With r²SCAN+U, we obtain for FeSiF6 [P-1] a magnetization M of 0.00 μB/atom.